Simulation summary

Compound & Symmetry & Method & Result \\
\hline
triclinic ZnCd$_3$Ge$_4$N$_8$ & P1, triclinic & vdW-DF-C09 & mean electron mass 0.14 m_e \\
orthorhombic Zr$_3$S$_4$ & Cmmm, orthorhombic & r²SCAN & unscreened plasma energy of free electrons 5.10 eV; least unscreened plasma energy over polarisations 4.58 eV; lowest plasmon 20.30 eV; plasmonic quality −ε1/ε2 at 633 nm 1.4; sunlight absorbed by an opaque piece 37 %; daylight through a 10 nm film 65 % \\